Computed values

Crystal & Symmetry & Case & Method & Remark & Result \\
\hline
NaRuO(AsO4) & C2/c & - & r²SCAN & - & energy offset ΔE to the next same-spin valence band 0.00 eV \\
Mg$_{2}$Zn$_{2}$S$_{3}$Te & #38 & - & HSE & - & calculated E$_{g}$ 2.00 eV \\
Sr$_{3}$Pt$_{2}$Sn$_{3}$ & #63 & - & r²SCAN & - & shortest Pt–Sn bond length 2.71 angstrom; shortest Sr–Sn bond length 3.29 angstrom; shortest Sr–Pt bond length 3.30 angstrom \\
chalcopyrite ZnGeAs$_{2}$ & - & - & r²SCAN & - & maximum thickness-shear-mode (TSM) coupling coefficient k² 0.2 %; largest thin-film piezoelectric coefficient e$_{31}$,f 0.17 C m⁻²; largest energy harvesting figure of merit e$_{31}$,f²/ε 0.2 GPa \\
YAg$_{3}$Ti$_{4}$O$_{12}$ & #204 & - & r²SCAN & - & shortest Ti–O bond length 1.96 angstrom; shortest Ag–O bond length 2.21 angstrom; shortest Y–O bond length 2.58 angstrom \\
Hg2Zn4S3Se3 & P3m1 & - & r²SCAN & - & ΔH$_{f}$ -0.66 eV atom⁻¹ \\
Li$_{2}$WO$_{3}$(TeO$_{3}$) & #14 & - & r²SCAN & - & CBM effective mass 3.70 m_0 \\
GaAlN$_{2}$ & #26 & point defect $\mathrm{V_{Ga}}$, Δμ at the growth limit of lowest defect ΔH$_{f}$ & r2SCAN with HSE06 band edges & - & ΔH$_{f}$ (E$_{F}$ = E$_{VBM}$ + E$_{g}$/2) 6.90 eV \\
Pt$_{4}$SSe$_{4}$Te$_{3}$ & #6 & freestanding sheet, 1 layer thick & rVV10 & - & cleaving energy 0.62 J m⁻² \\
LaPdAlN & #129 & - & r²SCAN & - & second-order elastic constant C$_{11}$ 153 GPa; second-order elastic constant C$_{12}$ 97.9 GPa; second-order elastic constant C$_{13}$ 96.4 GPa; second-order elastic constant C$_{33}$ 228 GPa; second-order elastic constant C$_{44}$ 61.0 GPa; second-order elastic constant C$_{66}$ 73.3 GPa \\
Sc$_{4}$Nb$_{4}$Sn$_{3}$Ge & #107 & - & PET-OMat-S (machine-learned potential) & - & lowest zone-centre optic mode frequency (negative when imaginary) 67.02 cm^-1 \\
cubic perovskite CsCdF3 & Pm-3m, No. 221 & conduction electrons & r2SCAN + spin-orbit coupling & - & thermopower at 600 K for a doping level of 1e+18 cm⁻³ -474 μV K⁻¹; thermopower at 600 K for a doping level of 1e+19 cm⁻³ -279 μV K⁻¹; thermopower at 600 K for a doping level of 1e+20 cm⁻³ -110 μV K⁻¹ \\
GdMg2 & Fd-3m & - & r²SCAN & - & bare Drude plasma energy 2.51 eV; first (lowest) plasmon energy 11.45 eV; plasmonic figure of merit −ε′/ε″ at 633 nm 0.58; solar absorptance α$_{s}$ (opaque) 38 %; daylight transmission at 10 nm thickness 35 %; avg. Im ε$_{inter}$ for λ from 800 to 2500 nm 42 \\
Ge(111) covered by TaRh$_{3}$ & - & - & r2SCAN with HSE06 band edges & this method failed its lab check & φ$_{Bn}$ 0.59 eV; φ$_{Bp}$ 0.06 eV \\
rock-salt HoSe & - & - & phonons alone in r2SCAN, at 300 K & - & r2SCAN electron mean free path at room temperature, including any spin-orbit correction 3.0 nm; phonon contribution to the electrical resistivity at room temperature at the r2SCAN level, with any spin-orbit coupling (SOC) correction included 36.14 μΩ-cm \\
TiSn$_{9}$O$_{20}$ & #12 & point defect $\mathrm{O_{i}}$, Δμ at the growth limit of lowest defect ΔH$_{f}$ & r2SCAN with HSE06 band edges & - & formation energy at the VBM for charge state +2 2.37 eV; formation energy at the VBM for charge state +1 2.44 eV; formation energy at the VBM for charge state 0 3.32 eV; formation energy at the VBM for charge state -1 6.41 eV; formation energy at the VBM for charge state -2 9.62 eV \\
Ta$_{2}$Sb$_{2}$S$_{7}$ & #44 & point defect $\mathrm{Cl_{S}}$, 4d position, fractional coordinates 0, 0.39, 0.58 & r2SCAN+rVV10 with HSE06 band edges & further charges may be stable & (0/+1) thermodynamic transition level above the valence band edge 0.64 eV; (0/+1) thermodynamic transition level below the conduction band edge 0.01 eV \\
Ca$_{6}$Si$_{2}$NF & #225 & - & HSE06 + spin-orbit coupling & - & S$_{undoped}$(600 K) 58 μV K⁻¹; S$_{undoped}$(900 K) 64 μV K⁻¹ \\
K$_{2}$Mg$_{2}$O$_{3}$ & #14 & - & HSE & - & calculated E$_{g}$ 4.63 eV \\
CuInI4 & I-4 & - & GGA-PBEsol & - & CBM effective mass 0.32 m_0 \\
HfNi$_{5}$ & #65 & +1.5% isotropic strain within the (100) plane & PET-OMAD-S (machine-learned potential) & - & lowest zone-centre optic mode frequency (negative when imaginary) 127.8 cm^-1 \\
Dy$_{3}$Ru$_{4}$Si$_{12}$ & #64 & - & r²SCAN & - & ΔH$_{f}$ -0.67 eV atom⁻¹ \\
In$_{3}$Ga$_{2}$P$_{4}$As & #119 & point defect $\mathrm{Zn_{In}}$ (next to 2 As and 2 P), 1 of 9 replaced & MACE-MPA-0 (machine-learned potential) & - & ΔE$_{sub}$ -0.12 eV \\
CaTi$_{2}$O$_{4}$ & #62 & - & HSE & - & max abs(m) in Ti atomic spheres 0.67 μB \\